Simulation summary

When interstitial Te in 3R-MoTe2 in R3m is calculated with HSE06, the transition level ε(0/1-) measured from the VBM is 0.89 eV and the transition level ε(0/1-) measured down from the CBM is 0.36 eV. We ran r2SCAN shifted to the HSE06 gap on Ce1 K2 Li2 S4 in C2/m, monoclinic and found that its computed E_onset − E_g is 0.38 eV, its direct-transition absorption onset at α = 10 × 10⁴ cm⁻¹ is 2.77 eV, its linear absorption coefficient (direct transitions, 589 nm) is 0.00 per μm and its photovoltaic efficiency limit of a 0.5 μm film from direct optical transitions is 9.3 %.